Compound & Symmetry & Functional & Result \\
\hline
C$_{12}$H$_8$Cl$_2$FeN$_4$ & P2$_1$/c & r²SCAN+rVV10 & electric field gradient (EFG) V$_{zz}$ at iron nuclei 20.0 ×10²¹ V/m²; (V$_{xx}$ − V$_{yy}$)/V$_{zz}$ at the Fe site 0.39; electric field gradient (EFG) V$_{zz}$ at chlorine nuclei -7.22 ×10²¹ V/m²; (V$_{xx}$ − V$_{yy}$)/V$_{zz}$ at the Cl site 0.40; Cl NQCC (absolute value) 14.3 MHz; highest NQR transition frequency for Cl 7.31 MHz \\
Ca$_2$Fe$_2$CP$_2$ & C2/m & r²SCAN & electric field gradient (EFG) V$_{zz}$ at calcium nuclei 1.27 ×10²¹ V/m²; (V$_{xx}$ − V$_{yy}$)/V$_{zz}$ at the Ca site 0.92; Ca NQCC (absolute value) 1.25 MHz; highest NQR transition frequency for Ca 0.244 MHz; electric field gradient (EFG) V$_{zz}$ at iron nuclei -1.73 ×10²¹ V/m²; (V$_{xx}$ − V$_{yy}$)/V$_{zz}$ at the Fe site 0.70 \\
Ag$_2$Cr$_2$AsS$_6$ & C2/m & r²SCAN & electric field gradient (EFG) V$_{zz}$ at silver nuclei -18.8 ×10²¹ V/m²; (V$_{xx}$ − V$_{yy}$)/V$_{zz}$ at the Ag site 0.08; electric field gradient (EFG) V$_{zz}$ at chromium nuclei 2.03 ×10²¹ V/m²; (V$_{xx}$ − V$_{yy}$)/V$_{zz}$ at the Cr site 0.47; Cr NQCC (absolute value) 7.37 MHz; highest NQR transition frequency for Cr 3.82 MHz \\
Y$_3$AgCd$_3$Ga$_2$ & P$\bar{6}$2m & r²SCAN & electric field gradient (EFG) V$_{zz}$ at yttrium nuclei -4.96 ×10²¹ V/m²; (V$_{xx}$ − V$_{yy}$)/V$_{zz}$ at the Y site 0.29; electric field gradient (EFG) V$_{zz}$ at silver nuclei -0.55 ×10²¹ V/m²; (V$_{xx}$ − V$_{yy}$)/V$_{zz}$ at the Ag site 0.00; electric field gradient (EFG) V$_{zz}$ at cadmium nuclei 2.22 ×10²¹ V/m²; (V$_{xx}$ − V$_{yy}$)/V$_{zz}$ at the Cd site 0.10 \\
Co2Ta4Se13 & C2/m & r²SCAN+rVV10 & electric field gradient (EFG) V$_{zz}$ at cobalt nuclei -5.60 ×10²¹ V/m²; (V$_{xx}$ − V$_{yy}$)/V$_{zz}$ at the Co site 0.32; Co NQCC (absolute value) 56.8 MHz; highest NQR transition frequency for Co 12.0 MHz \\
Ba$_2$SbO$_2$SI & P2$_1$/m & r²SCAN+rVV10 & electric field gradient (EFG) V$_{zz}$ at iodine nuclei -4.15 ×10²¹ V/m²; (V$_{xx}$ − V$_{yy}$)/V$_{zz}$ at the I site 0.87; I NQCC (absolute value) 69.0 MHz; highest NQR transition frequency for I 18.6 MHz \\
C$_8$H$_{16}$Au$_2$N$_8$Zn & C2/m & r²SCAN+rVV10 & electric field gradient (EFG) V$_{zz}$ at zinc nuclei 10.2 ×10²¹ V/m²; (V$_{xx}$ − V$_{yy}$)/V$_{zz}$ at the Zn site 0.19; Zn NQCC (absolute value) 30.2 MHz; highest NQR transition frequency for Zn 8.99 MHz \\
C$_8$H$_{10}$Br$_2$Cl$_4$N$_6$O$_2$Pd & P$\bar{1}$ & r²SCAN+rVV10 & electric field gradient (EFG) V$_{zz}$ at oxygen nuclei -13.6 ×10²¹ V/m²; (V$_{xx}$ − V$_{yy}$)/V$_{zz}$ at the O site 0.41; O NQCC (absolute value) 8.41 MHz; highest NQR transition frequency for O 2.44 MHz; electric field gradient (EFG) V$_{zz}$ at bromine nuclei 83.5 ×10²¹ V/m²; (V$_{xx}$ − V$_{yy}$)/V$_{zz}$ at the Br site 0.04 \\
KScSiS4 & P21 & r²SCAN & electric field gradient (EFG) V$_{zz}$ at potassium nuclei 0.94 ×10²¹ V/m²; (V$_{xx}$ − V$_{yy}$)/V$_{zz}$ at the K site 0.71; K NQCC (absolute value) 1.37 MHz; highest NQR transition frequency for K 0.741 MHz; electric field gradient (EFG) V$_{zz}$ at scandium nuclei 2.34 ×10²¹ V/m²; (V$_{xx}$ − V$_{yy}$)/V$_{zz}$ at the Sc site 0.72 \\
BaYCl$_5$ & C2/c & r²SCAN+rVV10 & electric field gradient (EFG) V$_{zz}$ at barium nuclei -6.69 ×10²¹ V/m²; (V$_{xx}$ − V$_{yy}$)/V$_{zz}$ at the Ba site 0.74; Ba NQCC (absolute value) 38.2 MHz; highest NQR transition frequency for Ba 20.8 MHz; electric field gradient (EFG) V$_{zz}$ at yttrium nuclei 8.58 ×10²¹ V/m²; (V$_{xx}$ − V$_{yy}$)/V$_{zz}$ at the Y site 0.66 \\
Pd$_{14}$PtAg & Amm2 & r²SCAN & electric field gradient (EFG) V$_{zz}$ at silver nuclei -1.67 ×10²¹ V/m²; (V$_{xx}$ − V$_{yy}$)/V$_{zz}$ at the Ag site 0.76 \\
SnBi$_3$Sb$_4$ & Amm2 & r²SCAN+rVV10 & electric field gradient (EFG) V$_{zz}$ at tin nuclei 4.63 ×10²¹ V/m²; (V$_{xx}$ − V$_{yy}$)/V$_{zz}$ at the Sn site 0.30 \\
Th$_2$Cd$_3$Sn$_3$ & Pmmm & r²SCAN & electric field gradient (EFG) V$_{zz}$ at thorium nuclei 3.90 ×10²¹ V/m²; (V$_{xx}$ − V$_{yy}$)/V$_{zz}$ at the Th site 0.47; Th NQCC (absolute value) 293 MHz; highest NQR transition frequency for Th 84.6 MHz \\
Ba$_3$Sr$_3$Sb$_4$As$_2$ & P$\bar{6}$2m & r²SCAN+rVV10 & electric field gradient (EFG) V$_{zz}$ at arsenic nuclei 34.1 ×10²¹ V/m²; (V$_{xx}$ − V$_{yy}$)/V$_{zz}$ at the As site 0.00; As NQCC (absolute value) 256 MHz; highest NQR transition frequency for As 128 MHz \\
Sc$_3$OsO & Cmcm & r²SCAN & electric field gradient (EFG) V$_{zz}$ at oxygen nuclei 2.05 ×10²¹ V/m²; (V$_{xx}$ − V$_{yy}$)/V$_{zz}$ at the O site 0.60; O NQCC (absolute value) 1.27 MHz; highest NQR transition frequency for O 0.359 MHz \\
HfCoBN & P4/nmm & r²SCAN & electric field gradient (EFG) V$_{zz}$ at nitrogen nuclei -1.01 ×10²¹ V/m²; (V$_{xx}$ − V$_{yy}$)/V$_{zz}$ at the N site 0.00; N NQCC (absolute value) 0.498 MHz; highest NQR transition frequency for N 0.374 MHz \\
MgFeRhO4 & P4122 & r²SCAN+U & electric field gradient (EFG) V$_{zz}$ at rhodium nuclei 1.22 ×10²¹ V/m²; (V$_{xx}$ − V$_{yy}$)/V$_{zz}$ at the Rh site 0.86 \\
YScAl & P$\bar{6}$2m & r²SCAN & electric field gradient (EFG) V$_{zz}$ at yttrium nuclei 2.82 ×10²¹ V/m²; (V$_{xx}$ − V$_{yy}$)/V$_{zz}$ at the Y site 0.99; electric field gradient (EFG) V$_{zz}$ at scandium nuclei -1.48 ×10²¹ V/m²; (V$_{xx}$ − V$_{yy}$)/V$_{zz}$ at the Sc site 0.24; Sc NQCC (absolute value) 7.90 MHz; highest NQR transition frequency for Sc 1.68 MHz \\
PtAgAu$_6$ & P4/mmm & r²SCAN & electric field gradient (EFG) V$_{zz}$ at silver nuclei -0.60 ×10²¹ V/m²; (V$_{xx}$ − V$_{yy}$)/V$_{zz}$ at the Ag site 0.00 \\
Fr$_3$LaNb$_2$O$_8$ & P$\bar{3}$m1 & r²SCAN & electric field gradient (EFG) V$_{zz}$ at lanthanum nuclei -0.132 ×10²¹ V/m²; (V$_{xx}$ − V$_{yy}$)/V$_{zz}$ at the La site 0.00; La NQCC (absolute value) 0.655 MHz; highest NQR transition frequency for La 0.140 MHz; electric field gradient (EFG) V$_{zz}$ at niobium nuclei 0.30 ×10²¹ V/m²; (V$_{xx}$ − V$_{yy}$)/V$_{zz}$ at the Nb site 0.00 \\
BiTiBO$_5$ & C2/c & r²SCAN & electric field gradient (EFG) V$_{zz}$ at bismuth nuclei 38.3 ×10²¹ V/m²; (V$_{xx}$ − V$_{yy}$)/V$_{zz}$ at the Bi site 0.58; Bi NQCC (absolute value) 391 MHz; highest NQR transition frequency for Bi 63.4 MHz; electric field gradient (EFG) V$_{zz}$ at titanium nuclei -10.2 ×10²¹ V/m²; (V$_{xx}$ − V$_{yy}$)/V$_{zz}$ at the Ti site 0.34 \\
ScFe4P2 & P42/mnm & r²SCAN & electric field gradient (EFG) V$_{zz}$ at scandium nuclei -1.07 ×10²¹ V/m²; (V$_{xx}$ − V$_{yy}$)/V$_{zz}$ at the Sc site 0.90; Sc NQCC (absolute value) 5.68 MHz; highest NQR transition frequency for Sc 1.11 MHz; electric field gradient (EFG) V$_{zz}$ at iron nuclei -2.14 ×10²¹ V/m²; (V$_{xx}$ − V$_{yy}$)/V$_{zz}$ at the Fe site 0.24 \\
NaLuMo$_2$O$_8$ & I$\bar{4}$ & r²SCAN & electric field gradient (EFG) V$_{zz}$ at sodium nuclei -0.34 ×10²¹ V/m²; (V$_{xx}$ − V$_{yy}$)/V$_{zz}$ at the Na site 0.00; Na NQCC (absolute value) 0.858 MHz; highest NQR transition frequency for Na 0.429 MHz; electric field gradient (EFG) V$_{zz}$ at lutetium nuclei -6.67 ×10²¹ V/m²; (V$_{xx}$ − V$_{yy}$)/V$_{zz}$ at the Lu site 0.00 \\
Sc$_6$VO$_{12}$ & R$\bar{3}$ & r²SCAN & electric field gradient (EFG) V$_{zz}$ at scandium nuclei -5.29 ×10²¹ V/m²; (V$_{xx}$ − V$_{yy}$)/V$_{zz}$ at the Sc site 0.48; Sc NQCC (absolute value) 28.1 MHz; highest NQR transition frequency for Sc 5.89 MHz; electric field gradient (EFG) V$_{zz}$ at vanadium nuclei 2.24 ×10²¹ V/m²; (V$_{xx}$ − V$_{yy}$)/V$_{zz}$ at the V site 0.00 \\